DFT results

Formula  Symmetry  Method  Result
CuPtMg₄  I422, #97  LDA  cell volume V 209.8 Å³; number of atoms in the cell 12
Ni₂CaGe₂  I4/mmm, #139  GGA-PBEsol  cell volume V (Z = 2) 161.5 Å³
LiS  P1̄, #2  GGA-PBEsol  unit cell volume (4 atoms) 68.96 Å³
BiPbKCl₆  P3̄1c, #163  r²SCAN+rVV10  unit cell volume 586.3 Å³; number of formula units Z 2
Ti₂WV₂C₅  R3̄m, #166  GGA-PBEsol  unit cell volume (hexagonal axes, Z = 3) 284.5 Å³; volume per atom 9.484 Å³
Sb2SeTe2  R3m  MACE-MPA-0+D3(BJ) (machine-learned potential)  volume of the conventional unit cell (hexagonal axes, Z = 3) 442.5 Å³
ZnRuLi₂P₂  P4/nmm, #129  r²SCAN  unit-cell volume (Z = 2) 188.0 Å³
Pd₃NiHf₃As₄  Pm, #6  r²SCAN  unit-cell volume (11 atoms) 191.3 Å³
HfCuO₃  P2₁, #4  r²SCAN  volume of the unit cell (Z = 16) 887.2 Å³
rutile MnF₂  -  optB86b-vdW  conventional cell volume 78.72 Å³; number of formula units Z 2
WVYPbO₈  I4̄, #82  r²SCAN  volume of the unit cell (24 atoms) 317.0 Å³
TiScN₂  P4mm, #99  GGA-PBEsol  unit cell volume 122.1 Å³; number of formula units Z 3
IrLaGe  P2₁3, #198  GGA-PBEsol  unit cell volume (Z = 4) 269.3 Å³; volume per atom 22.44 Å³
Ni₃Ta  Pmma, #51  r²SCAN  cell volume 192.0 Å³; number of atoms in the cell 16; volume per atom 12.00 Å³
Co₂Ca₃O₆  C2/c, #15  r²SCAN+U  volume of the conventional unit cell (Z = 4) 491.0 Å³; volume per atom 11.16 Å³
BiCuK₂I₆  Fm3̄m, #225  GGA-PBEsol  unit cell volume 1623 Å³; number of atoms in the cell 40
TiSc₄N₄  R3̄m, #166  r²SCAN  unit cell volume (hexagonal axes) 334.0 Å³; number of formula units Z 3; volume per atom 12.37 Å³
In₄Sr₃BaP₄  I4mm, #107  r²SCAN  unit-cell volume 723.5 Å³; number of formula units Z 2
HfO₂  P3₂21, #154  LDA  conventional cell volume (Z = 3) 210.9 Å³
ZnHgMg₂Te₄  P4̄m2, #115  GGA-PBEsol  cell volume 257.9 Å³; number of atoms in the cell 8
AgLiKI₃  Pmm2, #25  PET-MAD-S 1.6 (machine-learned potential)  cell volume V (Z = 1) 213.7 Å³; volume per atom 35.61 Å³
BaGa2O4  C2  GGA-PBEsol  unit cell volume 436.4 Å³; number of atoms in the cell 28
Cr₂ScK₄F₁₂  Fdd2, #43  r²SCANh  volume of the unit cell 2266 Å³; number of formula units Z 8
VWGeSi₃  P4mm, #99  PET-OMat-S (machine-learned potential)  unit-cell volume (6 atoms) 82.37 Å³; volume per atom 13.73 Å³